Simulation summary

Compound; Space group; Functional; Misfit strain for the best symmetry-preserving match to InP(001) [%]; Area of the smallest interface cell matching the InP(001) substrate to within 2% [Å²]; Misfit strain for the best simple symmetry-preserving match to InP(001) [%]; Misfit strain for the best simple lattice match to InP(001) [%]
tetragonal Rh₂CoFe₄Mn; P4/nmm; r2SCAN meta-GGA; 0.7; 17; 0.7; 0.7